{"formula": "Ga₃Sc₂Fe₃Se₁₂", "sg": "P6₃", "xc": "r2SCAN meta-GGA", "E_f [eV/atom]": -0.8}
{"formula": "NaCrTe2", "sg": "P-3m1", "xc": "r2SCAN meta-GGA", "volume [Å³/atom]": 26}
{"formula": "MnPO₄", "sg": "Cmcm", "xc": "r2SCAN meta-GGA", "magnetization M [μB/atom]": 0.7}
{"formula": "CeB₆", "sg": "Pm3̄m", "case": "uniaxially strained by +1% along [111], zero transverse strain", "xc": "DFT (PBE)", "lowest zone-center optical phonon frequency (negative if imaginary) [cm^-1]": 161.6}
{"formula": "TcLiO₂F₄", "sg": "P4̄2₁m", "xc": "an independent-particle absorption spectrum (r2SCAN+rVV10, shifted to HSE06's gap)", "birefringence at a wavelength of 589 nm": 0.036, "n at 589 nm": 1.98, "calculated offset of the absorption edge above E_g [eV]": 0.05}
{"formula": "PbAl₂Mn₂Ge", "sg": "P4mm", "xc": "PBE+rVV10L", "remark": "doubtful: it includes the strain energy of another functional's geometry", "E_f [eV/atom]": 0.1}
{"formula": "CuSrK₂", "sg": "P3̄m1", "xc": "r2SCAN meta-GGA", "crystallographic density D_x [g cm⁻³]": 1.89, "energy above the lowest-energy combination of other phases [meV/atom]": 24, "crystal binding energy relative to isolated atoms [eV/atom]": 1.86, "DOS(E_F) [per eV per atom]": 0.63}
{"formula": "K2Al7", "sg": "P-3m1", "xc": "r2SCAN meta-GGA", "crystallographic density D_x [g cm⁻³]": 2.20, "energy above the lowest-energy combination of other phases [meV/atom]": 152, "crystal binding energy relative to isolated atoms [eV/atom]": 2.85, "DOS(E_F) [per eV per atom]": 0.38}